Simulation summary

When tetragonal CuLaPt2Ti (space group I-4m2, no. 119) is calculated with r2SCAN, the D(EF) is 0.79 per eV per atom.
When tetragonal CHf2InTi (space group P4/mmm, no. 123) is calculated with r2SCAN, the D(EF) is 0.57 per eV per atom.
We ran r2SCAN on monoclinic B3W4 (space group C2/m, no. 12) and found that its D(EF) is 0.45 per eV per atom.
We ran r2SCAN on Ca8IrBi2 (space group C2/m) and found that its D(EF) is 0.38 per eV per atom.
We ran r2SCAN on LaSc2Ni9 (space group R-3m) and found that its D(EF) is 0.83 per eV per atom.
We ran r2SCAN on Ni3Si (space group Pmmn) and found that its D(EF) is 0.52 per eV per atom.
When tetragonal Ba2MgPd3Sb4 (space group P-4m2, no. 115) is calculated with r²SCAN+rVV10, the D(EF) is 0.34 per eV per atom.
When tetragonal CrMo4V (space group P4/mmm, no. 123) is calculated with r2SCAN, the D(EF) is 0.56 per eV per atom.